Calculated properties

At the PBEsol level, orthorhombic Rb₂Na₂MgZn₃As₄ (Fmm2, No. 42) (at 3 GPa) shows a lowest zone-center optical phonon frequency (negative if imaginary) of 74.26 1/cm.
At the PBEsol level, tetragonal Al₄AsSe₃ (I4/mmm, No. 139) (on the lattice of Al4AsS3) shows a lowest zone-center optical phonon frequency (negative if imaginary) of 79.79 1/cm.
According to PBEsol, monoclinic MgGe₂HgTe₄ (P2/m, No. 10) (on the lattice of MgSn2HgTe4) has a lowest zone-center optical phonon frequency (negative if imaginary) of -38.62 1/cm.
According to PBEsol, hexagonal magnesium boronitride (P6₃/m, No. 176) (at 6 GPa) has a lowest zone-center optical phonon frequency (negative if imaginary) of 245.5 1/cm, an average κL at 300 K of 20.21 W/m·K, an in-plane (⊥ c) lattice thermal conductivity at 300 K of 19.70 W/m·K, a lattice thermal conductivity in the c direction at 300 K of 21.22 W/m·K and an average lattice thermal conductivity of the isotopically pure crystal at 300 K of 20.98 W/m·K.
According to PBEsol, tetragonal Ti-Ta-Ru compound Ti₃TaRu₄ (P4/mmm, No. 123) has a lowest zone-center optical phonon frequency (negative if imaginary) of 74.88 1/cm.
At the r2SCAN level, triclinic CuHg₂InTeS₃ (P1, No. 1) shows a lowest zone-center optical phonon frequency (negative if imaginary) of 28.77 1/cm.
According to r2SCAN, Cd5MgSTe5 (P3m1) has a lowest zone-center optical phonon frequency (negative if imaginary) of 18.94 1/cm.
According to SevenNet-0 (machine-learned potential), tetragonal hafnium tin germanide (Hf₄SnGe) (P4/mcc, No. 124) has a lowest zone-center optical phonon frequency (negative if imaginary) of 47.53 1/cm.
At the r2SCAN level, SrS2 (Immm) (on the lattice of BaS2) (remark: doubtful: two programs disagree under PBEsol) shows a lowest zone-center optical phonon frequency (negative if imaginary) of 84.07 1/cm.
At the PBEsol level, cubic lead phosphide (Pb₃P₄) (P-43m, No. 215) shows a lowest zone-center optical phonon frequency (negative if imaginary) of 50.03 1/cm.
According to PET-OMat-S (machine-learned potential), LiScAuGa (F-43m) has a lowest zone-center optical phonon frequency (negative if imaginary) of 136.8 1/cm, an average κL at 300 K of 5.027 W/m·K and an average lattice thermal conductivity of the isotopically pure crystal at 300 K of 5.071 W/m·K.
According to PBEsol, orthorhombic K₂NaLiSSe (Pmm2, No. 25) (+0.5% biaxial strain in the (100) plane) has a lowest zone-center optical phonon frequency (negative if imaginary) of 77.87 1/cm, a mean clamped-ion dielectric constant of 3.830 and a n∞ (orientational average) of 1.957.
At the r2SCAN level, cubic W-Mo-Cr compound WMo₂Cr (F-43m, No. 216) (-2.25% biaxial strain in the (001) plane, other dimensions held) shows a lowest zone-center optical phonon frequency (negative if imaginary) of 193.4 1/cm.
According to r²SCAN+D3(BJ), orthorhombic sulfurous anhydride (P2₁2₁2₁, No. 19) (+1.5% shear strain between [001] and [010]) has a lowest zone-center optical phonon frequency (negative if imaginary) of 54.28 1/cm.
According to r2SCAN, Ti3Ga (P63/mmc) (on the lattice of Ti3Sn) has a lowest zone-center optical phonon frequency (negative if imaginary) of 131.1 1/cm.
According to MACE-MPA-0+D3(BJ) (machine-learned potential), rhombohedral magnesium gallium oxide (Mg₂Ga₂O₅) (R3m, No. 160) has a lowest zone-center optical phonon frequency (negative if imaginary) of 68.66 1/cm.
At the PBEsol level, LN-type zinc tin trioxide (+3% biaxial strain in the (11-20) plane) shows a lowest zone-center optical phonon frequency (negative if imaginary) of 95.07 1/cm.
At the r2SCAN level, Nb3Ru (Fm-3m) (at 10 GPa) shows a lowest zone-center optical phonon frequency (negative if imaginary) of 211.6 1/cm.
According to r2SCAN, tetragonal Sc-Ag-Au compound ScAgAu (I4mm, No. 107) has a lowest zone-center optical phonon frequency (negative if imaginary) of 108.9 1/cm.
At the PBEsol level, cubic Ti-Mo-V compound TiMo₂V (F-43m, No. 216) shows a lowest zone-center optical phonon frequency (negative if imaginary) of 209.4 1/cm, an electron-phonon interaction constant lambda of 0.617 and an average distance an electron travels between collisions at 300 K of 4.094 nm.
At the PBEsol level, Hf4Si2CN (P-3m1) shows a lowest zone-center optical phonon frequency (negative if imaginary) of 66.47 1/cm, a phonon-induced electrical resistivity parallel to the basal plane at 300 K of 15.71 uOhm cm, a c-axis ρe-ph at 300 K of 26.38 uOhm cm, an electron-phonon interaction constant lambda of 0.467 and an average distance an electron travels between collisions at 300 K of 7.188 nm.
According to PBEsol, rhombohedral sodium tantalum bismuth oxide (Na₂TaBiO₆) (R3, No. 146) (+1.6% biaxial strain in the (0001) plane) has a lowest zone-center optical phonon frequency (negative if imaginary) of 53.12 1/cm, a mean clamped-ion dielectric constant of 6.222 and a n∞ (orientational average) of 2.494.
At the r2SCAN level, trigonal Ga₄P₃Sb (P3m1, No. 156) shows a lowest zone-center optical phonon frequency (negative if imaginary) of 46.38 1/cm.
According to MACE-MPA-0 (machine-learned potential), CdScAlSe3Te (P1) has a lowest zone-center optical phonon frequency (negative if imaginary) of 48.77 1/cm.
According to PET-MAD-S 1.6 (machine-learned potential), orthorhombic Ag-Al compound Ag₄Al₃ (Immm, No. 71) (+1% biaxial strain in the (001) plane) has a lowest zone-center optical phonon frequency (negative if imaginary) of 42.39 1/cm.
At the rVV10 level, NS (P21/c) (remark: doubtful: a label or description may not fit the structure that was computed) shows a lowest zone-center optical phonon frequency (negative if imaginary) of 89.77 1/cm.
According to HSE06, MgB2O4 (Cccm) has a lowest zone-center optical phonon frequency (negative if imaginary) of 63.40 1/cm.
At the PET-OMat-S (machine-learned potential) level, TaVPd10 (C2/m) shows a lowest zone-center optical phonon frequency (negative if imaginary) of 67.02 1/cm.
At the PET-OMat-S (machine-learned potential) level, LiPtPd2 (P4/mmm) shows a lowest zone-center optical phonon frequency (negative if imaginary) of 119.3 1/cm.
According to HSE06, InGa3P2Sb2 (Amm2) has a lowest zone-center optical phonon frequency (negative if imaginary) of 50.38 1/cm.
At the r2SCAN level, BaPtSi3 (I4mm) (-3% biaxial strain in the (001) plane) shows a lowest zone-center optical phonon frequency (negative if imaginary) of 122.2 1/cm.
At the CHGNet 0.3.0 (machine-learned potential) level, rhombohedral sodium cobalt fluoride (NaCoF₆) (R-3, No. 148) shows a lowest zone-center optical phonon frequency (negative if imaginary) of 42.86 1/cm.